Computed values

compound; symmetry; system; functional; remark; result
α-Al2O3; -; O_{i}-Ga_{Al} associate; PBE0; the host may rearrange around Ga_Al–O_i(+2); E_bind for Ga_{Al}[+] + O_{i}[+] -> (Ga_{Al}-O_{i})[2+] (energy released on pairing) 0.15 eV
CaF2; Fm-3m, #225; O_{F}-La_{Ca} associate; HSE06 hybrid DFT; -; "E_bind for E_F at midgap (energy released on pairing) 1.22 eV; E_bind for neutral defects (energy released on pairing) 5.64 eV"
monoclinic Ga2O3; -; Va_{Ga}-Ca_{Ga} associate; PBE0; "Ca_Ga–v_Ga(-3) may not be converged; Ca_Ga–v_Ga can rearrange into a lower defect; the host may rearrange around v_Ga(-2); v_Ga can rearrange into a lower defect"; E_bind for Ca_{Ga}[−] + Va_{Ga}[2−] -> (Ca_{Ga}-Va_{Ga})[3−] (energy released on pairing) -0.18 eV
c-Si; -; C_{Si}-C_{Si} associate; HSE06 hybrid DFT; -; "E_bind for C_{Si}[0] + C_{Si}[0] -> (C_{Si}-C_{Si})[0] (energy released on pairing) -1.51 eV; E_bind for C_{Si}[0] + C_{Si}[0] + e⁻ -> (C_{Si}-C_{Si})[−] (energy released on pairing) -0.91 eV; E_bind for C_{Si}[0] + C_{Si}[0] + 2 e⁻ -> (C_{Si}-C_{Si})[2−] (energy released on pairing) -0.71 eV"
α-quartz SiO2; P3221; C on Si's site next to P on Si's site; HSE06 hybrid DFT; -; E_bind for C_{Si}[0] + P_{Si}[+] -> (C_{Si}-P_{Si})[+] (energy released on pairing) 0.39 eV
MgO; Fm-3m; N on O's site next to a vacancy of Mg; HSE06 hybrid DFT; "N_O–v_Mg(+5) may not be converged; N_O–v_Mg can rearrange into a lower defect; N_O(+4) may not be converged"; E_bind for N_{O}[4+] + Va_{Mg}[+] -> (N_{O}-Va_{Mg})[5+] (energy released on pairing) 5.36 eV
ZrSiO4; I41/amd, #141; Va_{O}-La_{Zr} associate; r2SCAN meta-GGA; -; "E_bind for La_{Zr}[−] + Va_{O}[2+] -> (La_{Zr}-Va_{O})[+] (energy released on pairing) 1.29 eV; E_bind for La_{Zr}[−] + Va_{O}[0] -> (La_{Zr}-Va_{O})[−] (energy released on pairing) 0.59 eV; E_bind for La_{Zr}[−] + Va_{O}[−] -> (La_{Zr}-Va_{O})[2−] (energy released on pairing) 0.28 eV"
2H-MoS2; P63/mmc, #194; Va_{S}-Ti_{Mo} associate; HSE06 hybrid DFT; -; "E_bind for E_F at the VBM (energy released on pairing) 0.41 eV; E_bind for E_F at midgap (energy released on pairing) 0.28 eV; E_bind for E_F at the CBM (energy released on pairing) -0.41 eV; E_bind for neutral defects (energy released on pairing) 0.41 eV"
rutile GeO2; -; N_{O}-N_{O} associate; HSE06 hybrid DFT; "the host may rearrange around N_O–N_O(+4); the host may rearrange around N_O(+4)"; E_bind for N_{O}[0] + N_{O}[4+] -> (N_{O}-N_{O})[4+] (energy released on pairing) 3.02 eV
4H-SiC; P63mc, #186; Va_{Si}-B_{C} associate; HSE06 hybrid DFT; "B_C–v_Si can rearrange into a lower defect; v_Si can rearrange into a lower defect"; E_bind for E_F at the VBM (energy released on pairing) 2.57 eV
wurtzite AlN; P63mc, #186; N_{i}-H_{i} associate; HSE06 hybrid DFT; -; "E_bind for E_F at the VBM (energy released on pairing) -0.88 eV; E_bind for E_F at midgap (energy released on pairing) 2.34 eV; E_bind for neutral defects (energy released on pairing) 3.71 eV"
zinc blende GaP; F-43m, #216; Va_{P}-Si_{Ga} associate; HSE06 hybrid DFT; "Si_Ga–v_P can rearrange into a lower defect; v_P can rearrange into a lower defect"; "E_bind for Si_{Ga}[+] + Va_{P}[+] -> (Si_{Ga}-Va_{P})[2+] (energy released on pairing) -0.26 eV; E_bind for Si_{Ga}[+] + Va_{P}[−] -> (Si_{Ga}-Va_{P})[0] (energy released on pairing) 0.37 eV; E_bind for Si_{Ga}[+] + Va_{P}[2−] -> (Si_{Ga}-Va_{P})[−] (energy released on pairing) 0.99 eV"